Computed values

1. LaSnSbO6 (space group P312), at 600 K: r2SCAN size of cubic forces relative to harmonic forces in per cent for classical thermal motion 20, percent 4-phonon contribution to τ⁻¹ of heat-carrying phonons 8, coherences' conductivity κ_C as a percentage of total lattice thermal conductivity 8
2. LiMnP (space group P4/nmm, no. 129): r2SCAN conduction-band effective mass 2.20 m0
3. CdMnO3 (space group R-3c, no. 167): r²SCAN+U maximum magnetic moment on an individual atom 2.60 μB, magnetisation μ_0M 0.00 T, energy gain of the FM state over the most stable alternative spin configuration -5 meV per magnetic atom
4. matlockite-type NdOCl, fluorine substituting for oxygen (F_{O}): r²SCAN with HSE06 band edges zero-phonon energy for hole capture at a centre of charge 0 5.62 eV, relaxation energy for hole capture in charge state 0 0.76 eV, mean phonon energy E_ph for capture of a hole by the 0 charge state 35 meV, lower bound to the Huang-Rhys S factor for hole capture at a centre in charge state 0 21.9, ΔE_b (classical, nonradiative hole capture, q = 0) 7.70 eV, peak emission energy E_em for hole capture at charge 0 (if radiative) 4.85 eV
5. BaNi2(AsO4)2 (space group R-3): r²SCAN+U convex hull distance ΔE_hull 0.0 meV per atom, calculated density 5.26 g cm⁻³
6. C10H8AuCl2N3O3 (space group C2/c): r²SCAN+rVV10 convex hull distance ΔE_hull 420 meV per atom, cohesive energy (E_coh) 4.76 eV atom⁻¹, calculated density 2.73 g cm⁻³, ΔE_f with SOC -0.129 eV atom⁻¹
7. Sc5YN6 (space group Pmmm): PBEsol average volume per atom 11.7 Å^3/atom
8. Ba5PtSe4 (space group I4/mmm, no. 139): r²SCAN+rVV10 one-dimensional r.m.s. amplitude of vibration of barium atoms at 298 K 0.106 Å, one-dimensional r.m.s. amplitude of vibration of platinum atoms at 298 K 0.131 Å, one-dimensional r.m.s. amplitude of vibration of selenium atoms at 298 K 0.105 Å
9. WRu3Cu2 (space group P4/mmm, no. 123), in the unit cell of WPt3Cu2: r²SCAN+SOC mean density of states in a window of roughly ±0.2 eV centred on E_F 1.406 states/eV per atom
10. Er3GaS6 (space group Cmc21, no. 36): r2SCAN elastic tensor component C44 26.8 GPa, elastic tensor component C55 29.2 GPa, elastic tensor component C66 25.9 GPa
11. Sc3MgIr8 (space group P3m1): r2SCAN nearest-neighbour Ir–Ir distance 2.52 Å, d_NN(Sc–Ir) 2.96 Å, d_NN(Mg–Ir) 3.01 Å
12. NiPd3Ga (space group C2/m, no. 12): r2SCAN magnetisation μ_0M 0.19 T, Fermi-level spin polarization -41 %
13. BaPdSi3 (space group I4mm, no. 107), (001)-oriented surface, Ba-terminated, with Si beneath: r2SCAN E_vac − E_F 2.06 eV
14. Cu2SnTe3 (space group Cmc21, no. 36), -2% biaxial strain parallel to (001): r2SCAN mean density of states in a window of roughly ±0.4 eV centred on E_F 0.245 states/eV per atom, ΔE vs. the undeformed cell 8.359 meV per atom, ⟨σ_∥⟩ (tension positive) -2.213 GPa
15. Fr2TlBr4 (space group I4/mmm, no. 139): r²SCAN+rVV10 plasma frequency 2.18 eV, RMS Fermi velocity 7.81 ×10⁵ m/s, bulk resistivity × electron mean free path 80.3 ×10⁻¹⁶ Ω m², minimum plasma energy ħω_p 0.10 eV, maximum plasma energy ħω_p 2.67 eV, resistivity–mean free path product along the best axis 53.6 ×10⁻¹⁶ Ω m²
16. La3AgSiSe7 (space group P63, no. 173), fluorine substituting for selenium (F_{Se}), 2b site (1/3, 2/3, 0.24), under the growth conditions most favorable for the defect: r²SCAN with HSE06 band edges ΔE_f(q = +1) with the Fermi energy at the VBM 0.02 eV, ΔE_f(q = -1) with the Fermi energy at the VBM 3.72 eV